First-principles data

compound, space group, system, method, remark, energy of formation [eV]
InWO4, #65, "neutral O vacancy (V_O), at the O-rich extreme", r2SCAN+U, -, 5.10
GaCr(BO3)2, #148, "neutral O vacancy (V_O), at the O-rich extreme", r²SCAN, -, 6.41
Ho3ReB7, Cmcm, "neutral Ho vacancy, site 4c at 0 0.24 0.25, Ho-rich", r²SCAN, -, 5.08
BaLaPt8B2, #191, "neutral C interstitial (C_i), 36 atoms per supercell, pure elements as reference", r²SCAN, -, 2.82
YMg4Cu, #65, "neutral Cu vacancy (V_Cu), at the Cu-rich extreme", r²SCAN, -, 0.87
NiZnSn, #216, "neutral Zn vacancy (V_Zn), at the Zn-rich extreme", r²SCAN, ends as Ni on Zn's site beside a vacancy of Ni, 1.14
Mo2S3Se, #26, "neutral Cu interstitial (Cu_i), 24 atoms per supercell, pure elements as reference", r²SCAN, doubtful: it includes the strain energy of another functional's geometry, 1.27
Ba3CaRhO6, #167, "neutral Ba vacancy (V_Ba), at the Ba-rich extreme", r²SCAN, -, 6.69
Ti5V8, #166, "neutral Ti vacancy (Vac_Ti) (12-fold site), 52-atom simulation cell, Ti-rich chemical potentials", HSE06, doubtful: it includes the strain energy of another functional's geometry, 1.59
BaYCuS3, Cmcm, "neutral Cu vacancy, Cu-rich", r²SCAN, -, 1.05
Ru2RhAl3, #164, "neutral Al vacancy (V_Al) (next to 2 Rh and 6 Ru), 36 atoms per supercell, pure elements as reference", PBEsol, -, 4.58
Zr8C5N3, #166, "neutral C vacancy (V_C), Wyckoff position 3a at (0, 0, 0), C-rich limit", r²SCAN, -, 1.44
Cd7HgS6Te2, #156, "neutral Cd interstitial (Cd_i), 48 atoms per supercell, pure elements as reference", HSE06, doubtful: it includes the strain energy of another functional's geometry, 1.99
AsP3, R3, "neutral As-on-P antisite, 36-atom cell, As-rich", PBEsol, -, 0.17
Y3ScO, #221, "neutral Y vacancy (V_Y), 35 atoms per supercell, pure elements as reference", PBEsol, -, 2.21
Sr2Pd4CuSb3, #115, "neutral Sr vacancy (V_Sr), at the Sr-rich extreme", r²SCAN, -, 3.80